## YZr5 (Amm2)
DFT-r2SCAN results
interband ε2 at 0.5 eV: 74
interband ε2 at 0.75 eV: 60
interband ε2 at 1 eV: 43
interband ε2 at 1.25 eV: 36
interband ε2 at 1.5 eV: 33
interband ε2 at 2 eV: 28

## CoPd6Zn (P4/mmm, No. 123)
DFT-r2SCAN results
interband ε2 at 0.5 eV: 59
interband ε2 at 0.75 eV: 47
interband ε2 at 1 eV: 43
interband ε2 at 1.25 eV: 37
interband ε2 at 1.5 eV: 34
interband ε2 at 2 eV: 20

## HfNiPd2 (P4/mmm, No. 123)
DFT-r2SCAN results
interband ε2 at 0.5 eV: 0.25
interband ε2 at 0.75 eV: 1.9
interband ε2 at 1 eV: 8.7
interband ε2 at 1.25 eV: 13
interband ε2 at 1.5 eV: 19
interband ε2 at 2 eV: 50

## phi-AgIn2
DFT-r2SCAN results
interband ε2 at 3 eV: 6.8
interband ε2 at 5 eV: 2.0

## MgAgAu2 (I-4m2, No. 119)
DFT-r2SCAN results
interband ε2 at 0.5 eV: 37
interband ε2 at 0.75 eV: 26
interband ε2 at 1 eV: 13
interband ε2 at 1.25 eV: 11
interband ε2 at 1.5 eV: 15
interband ε2 at 2 eV: 4.9

## Nb3Rh2In3 (P-62m)
DFT-r2SCAN results
interband ε2 at 3 eV: 18
interband ε2 at 5 eV: 13

## Nd3Zn11 (Immm, No. 71)
DFT-r2SCAN results
interband ε2 at 3 eV: 14
interband ε2 at 5 eV: 7.3

## Ag4Au3Ge (Immm)
DFT-r2SCAN results
interband ε2 at 0.5 eV: 51
interband ε2 at 0.75 eV: 43
interband ε2 at 1 eV: 47
interband ε2 at 1.25 eV: 33
interband ε2 at 1.5 eV: 22
interband ε2 at 2 eV: 13

## Ca2Rh5B2Bi (P4/mbm, No. 127)
DFT-r2SCAN results
interband ε2 at 0.5 eV: 49
interband ε2 at 0.75 eV: 48
interband ε2 at 1 eV: 29
interband ε2 at 1.25 eV: 20
interband ε2 at 1.5 eV: 20
interband ε2 at 2 eV: 19

## Y3Ag3Zn2 (P-62m)
DFT-r2SCAN results
interband ε2 at 3 eV: 6.1
interband ε2 at 5 eV: 5.9

## Y2AgHg (Fm-3m, No. 225)
DFT-r2SCAN results
interband ε2 at 3 eV: 9.3
interband ε2 at 5 eV: 4.3

## Hf2Zr3NbN6 (C2/m, No. 12)
DFT-r2SCAN results
interband ε2 at 3 eV: 2.2
interband ε2 at 5 eV: 3.6